Calculated properties

Calculations on Rb4Pa3Si4O17 (C2/m, monoclinic) with HSE06 yield a maximum magnitude of the atomic-sphere moment μ(Pa) of 0.69 μB. Calculations on CaTi4O8 (C2/m) with HSE06 yield a maximum magnitude of the atomic-sphere moment μ(Ti) of 0.69 μB. Calculations on Li5UO5 (C2/m) with HSE06 yield a maximum magnitude of the atomic-sphere moment μ(U) of 0.85 μB. With HSE06, we obtain for Tl2NiCo3F12 (C2/m) a maximum magnitude of the atomic-sphere moment μ(Co) of 3.19 μB, a maximum magnitude of the atomic-sphere moment μ(Ni) of 1.74 μB and a maximum magnitude of the atomic-sphere moment μ(F) of 0.14 μB. With HSE06, we obtain for CaMnO(BO3) (Pnma) a maximum magnitude of the atomic-sphere moment μ(Mn) of 3.29 μB. With HSE06, we obtain for Mn3Cr2Ge3O12 garnet a maximum magnitude of the atomic-sphere moment μ(Mn) of 4.41 μB and a maximum magnitude of the atomic-sphere moment μ(Cr) of 2.48 μB. Calculations on TlNiGaO4 (Imma, orthorhombic) with HSE06 yield a maximum magnitude of the atomic-sphere moment μ(Ni) of 1.72 μB. With HSE06, we obtain for Co2(SO4)3 (R-3c) a maximum magnitude of the atomic-sphere moment μ(Co) of 3.18 μB. Calculations on BaMoCl6 (R-3) with HSE06 yield a maximum magnitude of the atomic-sphere moment μ(Mo) of 1.40 μB. With HSE06, we obtain for monoclinic sodium hexafluorovanadate(III) a maximum magnitude of the atomic-sphere moment μ(V) of 1.54 μB. With HSE06, we obtain for Cs3Ag2PbF9 (P-3m1, trigonal) a maximum magnitude of the atomic-sphere moment μ(Ag) of 0.36 μB and a maximum magnitude of the atomic-sphere moment μ(F) of 0.11 μB. With HSE06, we obtain for K4MnBr6 (R-3c) a maximum magnitude of the atomic-sphere moment μ(Mn) of 4.58 μB. With HSE06, we obtain for Cu2MnI4 (P-42m, tetragonal) a maximum magnitude of the atomic-sphere moment μ(Mn) of 4.51 μB. With HSE06, we obtain for Na4Cd3PaO8 (R-3m, rhombohedral) a maximum magnitude of the atomic-sphere moment μ(O) of 0.32 μB. With HSE06, we obtain for RbTl2CrBr6 (R-3, rhombohedral) a maximum magnitude of the atomic-sphere moment μ(Cr) of 2.92 μB. Calculations on Sr2UMoO6 (P21/c, monoclinic) with HSE06 yield a maximum magnitude of the atomic-sphere moment μ(Mo) of 1.69 μB and a maximum magnitude of the atomic-sphere moment μ(U) of 0.96 μB. With HSE06, we obtain for Ag2Zn2F7 (Fd-3m, cubic) a maximum magnitude of the atomic-sphere moment μ(Ag) of 0.35 μB and a maximum magnitude of the atomic-sphere moment μ(F) of 0.19 μB. Calculations on Ag2NiScF7 (Imm2, orthorhombic) with HSE06 yield a maximum magnitude of the atomic-sphere moment μ(Ni) of 1.76 μB. With HSE06, we obtain for CsAgCrCl6 (C2, monoclinic) a maximum magnitude of the atomic-sphere moment μ(Cr) of 2.73 μB, a maximum magnitude of the atomic-sphere moment μ(Ag) of 0.42 μB and a maximum magnitude of the atomic-sphere moment μ(Cl) of 0.12 μB. Calculations on FrHgF4 (C2/c, monoclinic) with HSE06 yield a maximum magnitude of the atomic-sphere moment μ(Hg) of 0.35 μB and a maximum magnitude of the atomic-sphere moment μ(F) of 0.17 μB. With HSE06, we obtain for ordered Rb0.5Li0.5FeBr4 (C2/m, monoclinic) a maximum magnitude of the atomic-sphere moment μ(Fe) of 3.93 μB and a maximum magnitude of the atomic-sphere moment μ(Br) of 0.14 μB. Calculations on K2AuO2 (I4/mmm, tetragonal) with HSE06 yield a maximum magnitude of the atomic-sphere moment μ(O) of 0.34 μB and a maximum magnitude of the atomic-sphere moment μ(Au) of 0.24 μB. Calculations on Na2AgZnF8 (P-1, triclinic) with HSE06 yield a maximum magnitude of the atomic-sphere moment μ(Zn) of 0.31 μB and a maximum magnitude of the atomic-sphere moment μ(F) of 0.18 μB. Calculations on Cs3WF7 (P4/mbm, tetragonal) with HSE06 yield a maximum magnitude of the atomic-sphere moment μ(W) of 0.92 μB. Calculations on YbFe(PO4)2 (C2/m, monoclinic) with HSE06 yield a maximum magnitude of the atomic-sphere moment μ(Fe) of 4.04 μB and a maximum magnitude of the atomic-sphere moment μ(Yb) of 0.98 μB. With HSE06, we obtain for CaBiIn2O6 (R3) a maximum magnitude of the atomic-sphere moment μ(O) of 0.19 μB and a maximum magnitude of the atomic-sphere moment μ(Bi) of 0.12 μB. With HSE06, we obtain for BaSmFe2O5 (P4/mmm, tetragonal) (remark: 4f moments left out) a maximum magnitude of the atomic-sphere moment μ(Fe) of 3.76 μB. With HSE06, we obtain for tetragonal magnesium manganite a maximum magnitude of the atomic-sphere moment μ(Mn) of 3.33 μB. Calculations on MgTi4S8 (R-3m) with HSE06 yield a maximum magnitude of the atomic-sphere moment μ(Ti) of 0.71 μB. Calculations on V2F7 (C2/c, monoclinic) with HSE06 yield a maximum magnitude of the atomic-sphere moment μ(V) of 1.54 μB. With HSE06, we obtain for LiTl3Mn2Cl8 (P-3m1, trigonal) a maximum magnitude of the atomic-sphere moment μ(Mn) of 4.28 μB. Calculations on Cs2Cd3ScF12 (R-3m) with HSE06 yield a maximum magnitude of the atomic-sphere moment μ(F) of 0.13 μB.